{"formula": "YGa3N4", "sg": "R3m", "xc": "DD-RSH-CAM", "calculated Eg^dir [eV]": 2.793}
{"formula": "BaPdAuGaSn", "sg": "P4/nmm", "xc": "r2SCAN", "lightness (L*)": 82, "color coordinate a*": 2, "CIELAB b* (+ yellow, − blue)": 12, "CIE 1976 a,b chroma": 12}
{"formula": "CuNd2RbS3Se", "sg": "Cmcm", "xc": "HSE06", "remark": "4f levels left out", "calculated minimum vertical gap between the valence and conduction bands [eV]": 1.69}
{"formula": "Co2La4Mg3", "sg": "P2/m", "xc": "r2SCAN", "remark": "metallic, and in good metals electrons carry most of the heat", "Pugh's ratio B/G": 2.16, "vl [km/s]": 3.39, "transverse acoustic velocity [km/s]": 1.81, "vm [km/s]": 2.03, "TD [K]": 200, "minimum lattice thermal conductivity [W/m-K]": 0.43}
{"formula": "cubic ZrOS (100)/trigonal SrMg2Sb2 (0001) interface", "xc": "r²SCAN+rVV10 with HSE06 band edges", "valence band offset ΔEv (positive if lower in SrMg2Sb2) [eV]": -2.27, "conduction band offset ΔEc (positive if lower in SrMg2Sb2) [eV]": -0.0862}
{"formula": "hexagonal WSe2 (0001) covered by hexagonal Pt2B (0001)", "xc": "r²SCAN+rVV10", "smallest cross-interface atomic separation [Å]": 2.73, "interface dipole potential step ΔV [eV]": 0.830}
{"formula": "La2H5", "sg": "I41/amd", "case": "(110) surface, 7.8 Å film", "xc": "PBEsol", "specific surface energy [J/m^2]": 0.93}
{"formula": "Br4VZn", "sg": "C2/m", "case": "on the lattice of VCdBr4", "xc": "r²SCAN+D3(BJ)", "calculated band gap [eV]": 1.60}
{"formula": "orthorhombic TlI (010) covered by cubic TiC (100)", "xc": "r²SCAN+rVV10", "remark": "this method failed a lab check: work of separation", "work of interfacial separation [J/m^2]": 0.47}
{"formula": "Cl2Cs2I4U", "sg": "C2/m", "xc": "r²SCAN+U", "E_form [eV atom⁻¹]": -1.74}
{"formula": "C2H5KN3O3PS2", "sg": "P-1", "case": "n-type conduction", "xc": "HSE06+SOC", "remark": "The electrons are so heavy that they may hop rather than move in bands, which the calculation assumes", "largest ratio of power factor to scattering time at room temperature [×10¹⁰ W/(m K² s)]": 4.7, "largest ratio of power factor to scattering time at 600 K [×10¹⁰ W/(m K² s)]": 5.6, "largest ratio of power factor to scattering time at 900 K [×10¹⁰ W/(m K² s)]": 5.5}
{"formula": "GeMg4O8Sn", "sg": "F-43m", "xc": "PET-OMAD-S (machine-learned potential)", "volume [Å³ per atom]": 10.7}
{"formula": "InTiF6", "sg": "P-1", "xc": "r²SCAN+U", "magnetic moment on the titanium atom [μ_B]": 0.72}
{"formula": "Pd9Sn2Y", "sg": "P4/mmm", "xc": "r2SCAN", "DOS at the Fermi level [per eV per atom]": 0.16}
{"formula": "ordered Sn0.5Ge0.5S", "sg": "Pmc21", "xc": "r2SCAN", "E_form [eV atom⁻¹]": -0.37}
{"formula": "CeCr(PO4)2", "sg": "P-3", "xc": "r²SCAN+U", "density-of-states mass of conduction electrons [m_0]": 46, "NC (300 K) [per cm³]": 7.9e+21, "CB1–CB2 separation within the CBM spin channel [eV]": 0.03, "E_CBM(opposite spin) − E_CBM [eV]": 0.73, "density of states effective mass of holes [m_0]": 33, "effective density of states for holes at room temperature [per cm³]": 4.7e+21}
{"formula": "orthorhombic CaH2 (001)/cuprite Cu2O (111) interface", "xc": "r²SCAN+rVV10 with HSE06 band edges", "valence band offset ΔEv (positive if lower in Cu2O) [eV]": -0.877, "conduction band offset ΔEc (positive if lower in Cu2O) [eV]": 1.30}
{"formula": "ThSb", "sg": "Fm-3m", "case": "(110) surface, ending in half a plane of ThSb over ThSb", "xc": "r²SCAN+rVV10", "mean of the two principal surface stresses (tension positive) [N/m]": 1.2}
{"formula": "NaSCN (sodium thiocyanate)", "sg": "Pnma", "case": "(011) surface plane", "xc": "r2SCAN", "surface IP [eV]": 6.16}
{"formula": "FeSb2Zr6", "sg": "P-62m", "case": "121Sb Mössbauer spectrum", "xc": "r2SCAN", "δ(Sb) relative to InSb [mm/s]": 2.13, "Mössbauer quadrupole coupling of antimony [mm/s]": -0.52, "main component Vzz of the EFG tensor at Sb [×10²¹ V/m²]": 1.18, "EFG asymmetry parameter η at the Sb site": 0.05}
{"formula": "CaGa", "sg": "I4/mmm", "xc": "r2SCAN", "interband contribution to ε2 at 0.5 eV": 30, "interband contribution to ε2 at 0.75 eV": 20, "interband contribution to ε2 at 1 eV": 26, "interband contribution to ε2 at 1.25 eV": 21, "interband contribution to ε2 at 1.5 eV": 37, "interband contribution to ε2 at 2 eV": 18}
{"formula": "Mo2O8PbTl2", "sg": "R-3m", "case": "hole carriers", "xc": "r²SCAN+SOC", "thermopower S with 1e+18 carriers/cm³ at 600 K [μV K⁻¹]": 790, "thermopower S with 1e+19 carriers/cm³ at 600 K [μV K⁻¹]": 591, "thermopower S with 1e+20 carriers/cm³ at 600 K [μV K⁻¹]": 393, "thermopower S with 1e+21 carriers/cm³ at 600 K [μV K⁻¹]": 194}
{"formula": "C3CaS6Ta6", "sg": "C2/m", "xc": "r2SCAN", "interband contribution to ε2 at 3 eV": 9.6, "interband contribution to ε2 at 5 eV": 10}
{"formula": "AlPt2SiSr", "sg": "I-4m2", "xc": "HSE03", "volume [Å³ per atom]": 19.4}